Computed values

ZrSn3S8 (space group R-3m) was studied in MACE-MPA-0 (machine-learned potential), where its conventional cell volume (hexagonal axes) equals 869.5 Å³ and its number of formula units Z equals 3.
ZnLu2O4 (space group I4/mmm) was studied in DFT-PBEsol, where its volume of the unit cell (14 atoms) equals 166.1 Å³.
Within PET-OMat-S+D3(BJ) (machine-learned potential), KLaTi2O6 (space group P4/mmm) is found to have a unit cell volume of 119.6 Å³ and a number of formula units Z of 1.
Within r²SCAN+SOC, Ca4Sb2S (space group I4/mmm) is found to have a unit-cell volume (14 atoms) of 433.0 Å³.
Within SevenNet-0 (machine-learned potential), PbSnZr2O6 (space group R3m) is found to have a conventional cell volume (hexagonal axes) of 459.1 Å³, a number of atoms in the cell of 30 and a volume per atom of 15.30 Å³.
Within DFT-PBEsol, Mo2NbRu2Cu (space group P4mm) is found to have a conventional cell volume (Z = 1) of 86.55 Å³.
ordered KTa0.5Nb0.5O3 (space group R3m) was studied in MACE-MPA-0 (machine-learned potential), where its unit-cell volume (hexagonal axes) equals 402.2 Å³ and its number of atoms in the cell equals 30.
Hf3AlO (space group Cmcm) was studied in DFT-r2SCAN, where its unit-cell volume equals 329.6 Å³ and its number of formula units Z equals 4.
ZrTaCN (space group P4/mmm) was studied in DFT-r2SCAN, where its unit cell volume equals 46.36 Å³ and its number of atoms in the cell equals 4.
Y2C12Te3 (space group P-3) was studied in r²SCAN+rVV10, where its unit-cell volume equals 280.8 Å³, its number of formula units Z equals 1 and its volume per atom equals 16.52 Å³.
Within DFT-r2SCAN, BaPdTe2 (space group Cmcm) is found to have a conventional cell volume of 551.7 Å³ and a number of formula units Z of 4.
RbH2TeCl8 (space group P-1) was studied in r²SCAN+rVV10, where its volume of the conventional unit cell equals 327.0 Å³ and its number of formula units Z equals 1.